| Formula | Space group | Case | lab value | Functional | Formation enthalpy [eV per atom] |
|---|---|---|---|---|---|
| orthorhombic CaVO<sub>3</sub> | Pnma | - | - | r2SCAN+U | -2.94 |
| LiTcB<sub>4</sub> | Immm | - | - | r2SCAN | -0.28 |
| Ti6MoGe | I4/mmm | - | - | r2SCAN | -0.18 |
| GdSb<sub>2</sub>O<sub>4</sub>I | P4/mmm | - | - | r2SCAN | -2.01 |
| ThAu | Cmcm | - | - | r2SCAN | -0.67 |
| Ca2Ir3Al | P63/mmc | - | - | r2SCAN | -0.65 |
| sodium aluminum molybdate | P-3m1 | - | - | r2SCAN | -2.40 |
| AlRhS3 | R3c | - | - | r2SCAN | -0.91 |
| silver mercuric iodide | P-4m2 | - | - | r2SCAN+rVV10 | -0.29 |
| alpha-manganese monoarsenide | P6<sub>3</sub>/mmc | - | formation enthalpy = -57.3 kJ/mol (kaneite, single crystal, 298.15 K) | PBE | -0.21 |
| Zr<sub>2</sub>PTe | P6<sub>3</sub>/mmc | nonmagnetic calculation | - | r2SCAN | -1.37 |
| cupric metaphosphate | Pbam | - | - | r2SCAN | -1.94 |
| Ag<sub>2</sub>ZrBr<sub>6</sub> | C2/m | - | - | r2SCAN+rVV10 | -1.03 |
| HfZrCN | P3m1 | - | - | PBEsol | -1.30 |
| NaScCr<sub>2</sub>O<sub>8</sub> | I-4m2 | - | - | r2SCAN | -2.29 |
| SrCa2H6 | P-3m1 | - | - | r2SCAN+rVV10 | -0.65 |
| NiRuBe<sub>2</sub> | Fm-3m | - | - | r2SCAN | -0.34 |
| radium telluride | Fm-3m | - | - | r2SCAN | -2.01 |
| Cs2BaI4 | Imma | - | - | PBE | -1.66 |
| NaWF<sub>4</sub> | C2/c | - | - | r2SCAN | -2.61 |
| NaYSe<sub>2</sub> | R-3m | - | - | r2SCAN+rVV10 | -2.00 |
| SrTaN<sub>2</sub> | P4/nmm | - | - | r2SCAN | -1.18 |
| MgPd<sub>2</sub>Sn | Fm-3m | - | - | r2SCAN | -0.66 |
| CrVCl<sub>4</sub> | C2/c | - | - | PBE+U | -1.52 |